First-principles data

[PBE0] BeAg2Cl4 (space group Fd-3m): net magnetic moment = 0.00 μB/formula unit
[r²SCAN] ReTaB (space group Pmma): total spin moment = 0.00 μB per formula unit
[GGA-PBEsol] SnMnLi2S4 (space group Pc) (remark: other calculations of this phase find no net moment): magnetic moment per formula unit = 5.00 μB
[HSE06] Ti8BiLa7Sb8O48 (space group P312): total magnetic moment = 0.00 μB/formula unit
[GGA-PBE] Nb2Cu2O7 (space group C2): magnetic moment = 0.00 μB/formula unit
[r²SCAN] NiZr2Si2 (space group I4/mmm): total spin moment per formula unit = 0.00 μB
[r²SCAN] Na2HoMoO8P (space group Ibca) (remark: 4f moments left out): magnetic moment = 0.00 μB per formula unit
[r²SCAN] Zn2CdCu3O6 (space group P3m1) (remark: another spin order may be lower): total magnetic moment = 2.94 μB per formula unit
[vdW-DF-cx+U] SnMnLa2O6 (space group C2/m) (remark: another spin order may be lower): total spin moment = 5.0 μB per formula unit
[r²SCAN] Al8C5N (space group R-3m): magnetic moment per formula unit = 0.00 μB
[vdW-DF-cx] YSiH (space group Cmcm): magnetic moment = 0.00 μB per formula unit
[r2SCAN+rVV10] CsOH·2H2O (space group I4mm): net magnetic moment = 0.00 μB per formula unit
[r2SCAN+U] CrAu2LiF6 (space group Fm-3m) (remark: the magnetic order is undecided): magnetic moment = 0.00 μB/formula unit
[r2SCAN+rVV10] zirconium trichloride (space group Pmmn): net moment m per formula unit = 0.00 Bohr magnetons
[r²SCAN] GaMnNb (space group P6_3/mmc) (remark: another spin order may be lower): total magnetic moment per formula unit = 2.71 μB
[HSEsol] L21 SnCo2Zr: total magnetic moment = 2.09 μB per formula unit
[r²SCAN] Pt2Fe (space group I4/mmm): net moment per formula unit = 3.89 μB
[r²SCAN] BaMnSc2S5 (space group Amm2): total spin moment per formula unit = 0.00 μB
[r²SCAN] Au10Ag2Cu21Pd3 (space group Pmmm): magnetic moment = 0.00 μB per formula unit
[r2SCAN+rVV10] Be3Sb2P4 (space group I-4m2): magnetic moment = 0.00 μB per formula unit
[r²SCAN] Cu2Li (space group Fd-3m): total magnetic moment = 0.00 μB/formula unit
[PBE+U] Ta4SrEu3O14 (space group Immm) (remark: another spin order may be lower): net moment m per formula unit = 20.99 Bohr magnetons
[r²SCAN] CsAu(IO3)4 (space group P-1): total magnetic moment per formula unit = 0.00 μB
[GGA-PBEsol] CrKF2Cl2 (space group P4/mmm) (remark: not the ground state): total spin moment = 3.0 μB per formula unit
[r²SCAN] Sc7AsS5 (space group Cmcm): total spin moment = 0.7 μB/formula unit
[HSE06+D3] TiNa2Br6 (space group R-3): total spin moment per formula unit = 0.00 μB
[r²SCAN] SmZn3As4 (space group R3m) (remark: 4f moments left out): net magnetic moment = 0.00 μB per formula unit
[r²SCAN] CaNb4O6 (space group P4/mmm): magnetic moment = 0.00 μB/formula unit
[r²SCAN] lutetium molybdate (space group C2/c): magnetic moment = 0.00 μB per formula unit
[r²SCAN] ScOsO4 (space group P21212): magnetic moment per formula unit = 0.00 μB
[r2SCAN+U] NiRhF7 (space group P-1): magnetic moment = 4.00 μB/formula unit
[HSE06] rubidium tellurite (space group C2/m): total spin moment = 0.00 μB/formula unit